RbAlBrCl5 [P1]
functional: r²SCAN
avg. NN distance (Cl): 2.169 angstrom